Calculated properties

We ran DFT-r2SCAN on ThPaZr2Sb2 (space group I4mm) and found that its atomic volume is 26.4 Å^3/atom.